Calculated properties

According to r2SCAN, triclinic Pd5Pt5Au2 in P-1 has a magnetic moment of 2.6 μB/formula unit.

At the HSE06 level, cubic caesium hexafluorogermanate in Fm-3m shows a magnetic moment of 0.00 μB/formula unit.

According to r2SCAN, hexagonal Sc6CoAl2 in P-62m has a magnetic moment of 2.80 μB/formula unit.

At the mTASK level, trigonal Re2SSeTe2 in P3m1 (remark: doubtful; another spin order may be lower) shows a magnetic moment of 1.72 μB/formula unit.

At the r2SCAN+U level, orthorhombic Ca2FeCrO5 in Pmc21 shows a magnetic moment of 0.00 μB/formula unit.

According to r2SCAN, cubic TiCu2Al in Pm-3m (remark: another spin order may be lower) has a magnetic moment of 0.96 μB/formula unit.

At the r2SCAN+U level, cubic Cs2NaCeI6 in Fm-3m (remark: the magnetic order is undecided) shows a magnetic moment of 1.0 μB/formula unit.

At the r2SCAN level, Sc2Ni in C2/m shows a magnetic moment of 0.56 μB/formula unit.

At the r2SCAN+rVV10 level, rock-salt radium selenide shows a magnetic moment of 0.00 μB/formula unit.

According to r2SCAN, CrSnSe2 in R-3m has a magnetic moment of 0.00 μB/formula unit.

According to r2SCAN, Gd2MgTe4 in Imma (remark: the magnetic order is undecided) has a magnetic moment of 0.00 μB/formula unit.

According to r2SCAN+rVV10, tetragonal In2BiSe in I41/amd has a magnetic moment of 0.00 μB/formula unit.

According to r2SCAN, RhB in P63/mmc has a magnetic moment of 0.00 μB/formula unit.

According to HSE06, orthorhombic VTa2NbO8 in Imm2 (remark: another spin order may be lower) has a magnetic moment of 3.87 μB/formula unit.

At the PBE level, hexagonal CaWN2 in P63/mmc shows a magnetic moment of 0.00 μB/formula unit.

At the r2SCAN level, tetragonal cobalt(II) metavanadate in I4/mmm shows a magnetic moment of 0.00 μB/formula unit.

At the r2SCAN level, TiMo7 in P4/mmm shows a magnetic moment of 0.00 μB/formula unit.

According to r2SCAN, Li6Ag5Cd in C2/m has a magnetic moment of 0.00 μB/formula unit.

At the r2SCAN+rVV10 level, monoclinic HgCd2Se3 in Cc shows a magnetic moment of 0.00 μB/formula unit.

According to r2SCAN+U, monoclinic Fe4O5(OH)3 in Pm has a magnetic moment of 0.94 μB/formula unit.

According to r2SCAN, orthorhombic Ba2Pb2YCu3O8 in P2221 has a magnetic moment of 0.00 μB/formula unit.

According to r2SCAN+rVV10, monoclinic KAgHfTe3 in P21/m has a magnetic moment of 0.00 μB/formula unit.

According to r2SCAN, tetragonal Na2Mg5Cu4 in I4/mmm has a magnetic moment of 0.00 μB/formula unit.

At the PBE level, orthorhombic lead(II) metasilicate in P212121 shows a magnetic moment of 0.00 μB/formula unit.

At the r2SCAN+D4 level, rhombohedral InGaCuO4 in R3m shows a magnetic moment of 1.01 μB/formula unit.

According to r2SCAN, hexagonal CsLu3F10 in P-6m2 has a magnetic moment of 0.00 μB/formula unit.

At the r2SCAN level, Cu3Au-type PtCu3 shows a magnetic moment of 0.00 μB/formula unit.

According to r2SCAN+rVV10, matlockite lead chloride fluoride has a magnetic moment of 0.00 μB/formula unit.

According to PBE, SiB5C in C2/m has a magnetic moment of 0.00 μB/formula unit.

According to r2SCAN, NaCuTiS3 in Pnma has a magnetic moment of 0.00 μB/formula unit.

According to r2SCAN, Ni5InAl2 in I4/mmm has a magnetic moment of 0.00 μB/formula unit.

According to r2SCAN+rVV10, monoclinic europous iodide has a magnetic moment of 7.00 μB/formula unit.